Calculated properties

Compound & Symmetry & Case & Functional & min. optical phonon freq. at Γ (imag. as negative) [1/cm] \\
\hline
B2 P1 Sb1 & R3m & +3% biaxial strain in the (0001) plane & DFT (PBEsol) & 146.7 \\